First-principles data

Formula; Symmetry; Method; Cell volume V [Å³]; Number of atoms in the cell
Fe4Ge3; P21/m; r2SCAN; 394.8; 28